According to r2SCAN, TmVO4 (space group I41/amd) (at 600 K) has a size of cubic forces relative to harmonic forces in per cent for classical thermal motion of 19, a 4ph percentage of the scattering rate of heat-carrying modes of 12 and a Wigner coherence term as a percentage of total κL of 13. At the r²SCAN+rVV10 with HSE06 band edges level, interstitial Te (Te_i) in rhombohedral KLaTe2 (space group R-3m, No. 166) (remark: further charges may be stable) shows a PL FWHM (300 K, hole capture, initial charge -2) of 0.43 eV. At the r2SCAN level, tetragonal Sc3ZnAl2 (space group P4/mmm, No. 123) shows an unscreened plasma energy of the conduction electrons of 3.40 eV, a lowest of the three principal unscreened plasma energies of 2.78 eV, a position of the lowest plasmon resonance of 14.12 eV, a solar absorptance of an opaque sample of 45 %, a visible light transmission (VLT) through a 10 nm film of 20 % and a spectral width of the hyperbolic regime of 0.00 eV. At the r2SCAN level, Sn-119 Mossbauer data on triclinic CsInSn2F8 (space group P-1, No. 2) shows a Sn Mössbauer shift δ (w.r.t. CaSnO3 or SnO2) of 3.42 mm/s, a Sn quadrupole splitting of 2.00 mm/s, a Vzz at the Sn nucleus of -23.9 ×10²¹ V/m² and an EFG asymmetry parameter η at the Sn site of 0.21.